Calculated properties

Crystal; Space group; Case; Theory; Result
Sr2SnS3F2; Pnma; -; r²SCAN; "C44 31.7 GPa; C55 25.8 GPa; C66 34.4 GPa"
Al₃Y; Pm3̄m; at the lattice parameters of Mg₃Y; HSE12; lowest zone-center optical phonon frequency (negative if imaginary) 55.50 cm-1